Computed values

When Au3Cu (phase not stated) is measured, the formation enthalpy is -16.1 kJ/mol (298 K). According to PET-OMat-S (machine-learned potential), L12 Au3Cu has a formation energy of -0.03 eV/atom.
At the DFT (PBE) level, MgAlSi (space group Pnma) shows a formation energy of -0.05 eV/atom.
At the DFT (PBEsol) level, Y2ScInN4 (space group R-3m) shows a formation energy of -1.40 eV/atom.
At the DFT (r2SCAN) level, K3Ta3O6(BO3)2 (space group P-62m) shows a formation energy of -2.87 eV/atom.
At the hybrid DFT (HSE06) level, Hf3GeO8 (space group P-43m) shows a formation energy of -3.15 eV/atom.
At the DFT (PBEsol) level, Nb2CN (space group P3m1) shows a formation energy of -0.39 eV/atom.
According to DFT (PBEsol), TiCu2Ga (space group Fm-3m) has a formation energy of -0.27 eV/atom.
At the r2SCAN+rVV10 level, LiAlCl4 (space group P-42c) shows a formation energy of -1.95 eV/atom.
According to DFT (r2SCAN), ThAs (space group Fm-3m) has a formation energy of -1.60 eV/atom.
According to DFT (r2SCAN), AgCrS2 (space group Fd-3m) has a formation energy of -0.66 eV/atom.
In the lab, TiC (Fm-3m) shows a formation enthalpy of -183.4 kJ/mol (298 K). At the DFT (r2SCAN) level, rock-salt TiC shows a formation energy of -1.04 eV/atom.
According to HSE06+D3, SrBiTe2Br (space group P3m1) has a formation energy of -1.18 eV/atom.